Calculated properties

r2SCAN meta-GGA predicts that Ag5Mg4Sc (space group No. 123) has a DOS at EF of 0.37 per eV per atom.
r2SCAN meta-GGA predicts that Sn2Ti4N (space group No. 139) has a DOS at EF of 0.74 per eV per atom.
r2SCAN meta-GGA gives Tc8N (space group No. 164) a DOS at EF of 0.74 per eV per atom.
r2SCAN meta-GGA predicts that Pd8Au2B (space group Imm2) has a DOS at EF of 0.67 per eV per atom.
r2SCAN meta-GGA gives Li2NpZr2S6 (space group C2/m) a DOS at EF of 0.34 per eV per atom.
r2SCAN meta-GGA predicts that Ag2RhCa3 (space group No. 65) has a DOS at EF of 0.41 per eV per atom.
r2SCAN meta-GGA predicts that Ag6InSb (space group P-6m2) has a DOS at EF of 0.24 per eV per atom.
r2SCAN meta-GGA gives Al9Rh2 (space group No. 14) a DOS at EF of 0.20 per eV per atom.